At the r2SCAN+rVV10 level, the HfIr3 (100) (Pm-3m)/CoB (210) (Pnma) interface shows a work per unit area to separate the interface into two free surfaces of 5.54 J/m², a shortest nearest-neighbour distance across the interface of 2.04 Å and a Φ(HfIr3) − Φ(CoB) of -0.48 eV. According to r2SCAN with the coupling to phonons, Cu6GeZn2 (P-1, triclinic) has a r2SCAN Sommerfeld coefficient of 7.09 mJ/(mol K²).